SrAuTeO6 in C2 by r2SCAN meta-GGA => total magnetic moment 0.00 μB/formula unit